1. K4SI2 (space group I4/mmm): r2SCAN+rVV10 E_hull 87 meV per atom, cohesive energy (E_coh) 2.81 eV/atom, D_calc 2.40 g/cm3, SOC-corrected formation energy -1.417 eV/atom
2. C15H17ClN2 (space group P-1, triclinic): r2SCAN with spin–orbit coupling r2SCAN gap with SOC 3.61 eV
3. LaO2 (space group Immm, orthorhombic): r2SCAN lowest zone-center optical phonon frequency (negative if imaginary) 116.2 cm-1, mean κ_lat (T = 300 K) 9.224 W/(m·K), mean κ_lat of the monoisotopic crystal at T = 300 K 9.231 W/(m·K)
4. Bi2Pd8La (space group Immm, orthorhombic): r2SCAN N(E_F) 0.41 per eV per atom